r2SCAN gives B4 Ir3 La2 Rh2 (#69) an electric field gradient Vzz at La of 21.2 ×10²¹ V/m², a lanthanum electric field gradient (EFG) asymmetry parameter of 0.87, an unsigned quadrupole coupling constant (QCC) of La of 106 MHz, a highest-frequency La NQR line of 20.8 MHz and an electric field gradient Vzz at Rh of 5.22 ×10²¹ V/m². r²SCAN+rVV10 predicts that C10H10Cl4N6Zn (Cmc21) has an electric field gradient Vzz at Zn of 3.15 ×10²¹ V/m², a zinc electric field gradient (EFG) asymmetry parameter of 0.48, an unsigned quadrupole coupling constant (QCC) of Zn of 9.29 MHz and a highest-frequency Zn NQR line of 2.67 MHz. r2SCAN gives Pt9 Sb1 Ti2 (#123) an electric field gradient Vzz at Ti of -0.37 ×10²¹ V/m², a titanium electric field gradient (EFG) asymmetry parameter of 0.00, an unsigned quadrupole coupling constant (QCC) of Ti of 2.22 MHz, a highest-frequency Ti NQR line of 0.475 MHz, an electric field gradient Vzz at Sb of 3.87 ×10²¹ V/m² and an antimony electric field gradient (EFG) asymmetry parameter of 0.00. r2SCAN gives KPaO2Se (P4mm) an electric field gradient Vzz at O of -1.60 ×10²¹ V/m², an oxygen electric field gradient (EFG) asymmetry parameter of 0.10, an unsigned quadrupole coupling constant (QCC) of O of 0.992 MHz, a highest-frequency O NQR line of 0.297 MHz, an electric field gradient Vzz at Se of 9.23 ×10²¹ V/m² and a selenium electric field gradient (EFG) asymmetry parameter of 0.00. r2SCAN gives Pd2 Pt1 Sn1 (#123) an electric field gradient Vzz at Pd of -7.98 ×10²¹ V/m², a palladium electric field gradient (EFG) asymmetry parameter of 0.02, an unsigned quadrupole coupling constant (QCC) of Pd of 127 MHz, a highest-frequency Pd NQR line of 38.2 MHz, an electric field gradient Vzz at Sn of 0.66 ×10²¹ V/m² and a tin electric field gradient (EFG) asymmetry parameter of 0.00. r2SCAN predicts that BaAgAu2Zn (I-4m2) has an electric field gradient Vzz at Ba of 4.32 ×10²¹ V/m², a barium electric field gradient (EFG) asymmetry parameter of 0.00, an unsigned quadrupole coupling constant (QCC) of Ba of 24.6 MHz, a highest-frequency Ba NQR line of 12.3 MHz, an electric field gradient Vzz at Ag of 2.57 ×10²¹ V/m² and a silver electric field gradient (EFG) asymmetry parameter of 0.00. r²SCAN+rVV10 predicts that In1 Te3 V1 (#11) has an electric field gradient Vzz at In of -11.1 ×10²¹ V/m², an indium electric field gradient (EFG) asymmetry parameter of 0.15, an unsigned quadrupole coupling constant (QCC) of In of 208 MHz, a highest-frequency In NQR line of 34.6 MHz, an electric field gradient Vzz at V of 3.61 ×10²¹ V/m² and a vanadium electric field gradient (EFG) asymmetry parameter of 0.24. r2SCAN gives ordered PdIn0.75Al0.25 (#146) an electric field gradient Vzz at In of -8.40 ×10²¹ V/m², an indium electric field gradient (EFG) asymmetry parameter of 0.29, an unsigned quadrupole coupling constant (QCC) of In of 157 MHz, a highest-frequency In NQR line of 26.0 MHz, an electric field gradient Vzz at Al of -2.59 ×10²¹ V/m² and an aluminum electric field gradient (EFG) asymmetry parameter of 0.00. r²SCAN+rVV10 predicts that Br3 Cs2 K5 O2 (#139) has an electric field gradient Vzz at Cs of -11.9 ×10²¹ V/m², a cesium electric field gradient (EFG) asymmetry parameter of 0.00, an unsigned quadrupole coupling constant (QCC) of Cs of 0.986 MHz, a highest-frequency Cs NQR line of 0.211 MHz, an electric field gradient Vzz at O of -0.46 ×10²¹ V/m² and an oxygen electric field gradient (EFG) asymmetry parameter of 0.00. r2SCAN gives Bi1 F5 Zn1 (#15) an electric field gradient Vzz at Bi of 18.3 ×10²¹ V/m², a bismuth electric field gradient (EFG) asymmetry parameter of 0.49, an unsigned quadrupole coupling constant (QCC) of Bi of 186 MHz, a highest-frequency Bi NQR line of 30.4 MHz, an electric field gradient Vzz at Zn of -7.06 ×10²¹ V/m² and a zinc electric field gradient (EFG) asymmetry parameter of 0.20. r2SCAN gives Al1 F6 Ga1 Mg1 (#149) an electric field gradient Vzz at F of 5.60 ×10²¹ V/m² and a fluorine electric field gradient (EFG) asymmetry parameter of 0.72. r2SCAN predicts that Ag1 Nb1 O6 U1 (#163) has an electric field gradient Vzz at Ag of 1.25 ×10²¹ V/m², a silver electric field gradient (EFG) asymmetry parameter of 0.00, an electric field gradient Vzz at U of 44.5 ×10²¹ V/m², a uranium electric field gradient (EFG) asymmetry parameter of 0.00, an electric field gradient Vzz at Nb of 4.44 ×10²¹ V/m² and a niobium electric field gradient (EFG) asymmetry parameter of 0.00. r²SCAN+rVV10 predicts that Sr2CeS4 (Pbam) has an electric field gradient Vzz at Sr of 3.50 ×10²¹ V/m², a strontium electric field gradient (EFG) asymmetry parameter of 0.84, an unsigned quadrupole coupling constant (QCC) of Sr of 25.8 MHz, a highest-frequency Sr NQR line of 4.04 MHz, an electric field gradient Vzz at Ce of 11.2 ×10²¹ V/m² and a cerium electric field gradient (EFG) asymmetry parameter of 0.67. r²SCAN+U gives Br2 Na1 O2 U1 (#38) an electric field gradient Vzz at Na of 0.45 ×10²¹ V/m², a sodium electric field gradient (EFG) asymmetry parameter of 0.78, an unsigned quadrupole coupling constant (QCC) of Na of 1.12 MHz and a highest-frequency Na NQR line of 0.617 MHz. r2SCAN predicts that Bi1 In1 Na4 O6 (#5) has an electric field gradient Vzz at Bi of 5.12 ×10²¹ V/m², a bismuth electric field gradient (EFG) asymmetry parameter of 0.85, an unsigned quadrupole coupling constant (QCC) of Bi of 52.2 MHz, a highest-frequency Bi NQR line of 8.17 MHz, an electric field gradient Vzz at In of 4.09 ×10²¹ V/m² and an indium electric field gradient (EFG) asymmetry parameter of 0.01. r2SCAN gives Nb2 O11 P2 Sr1 (#166) an electric field gradient Vzz at Sr of -3.67 ×10²¹ V/m², a strontium electric field gradient (EFG) asymmetry parameter of 0.00, an unsigned quadrupole coupling constant (QCC) of Sr of 27.1 MHz, a highest-frequency Sr NQR line of 4.51 MHz, an electric field gradient Vzz at Nb of -3.64 ×10²¹ V/m² and a niobium electric field gradient (EFG) asymmetry parameter of 0.00.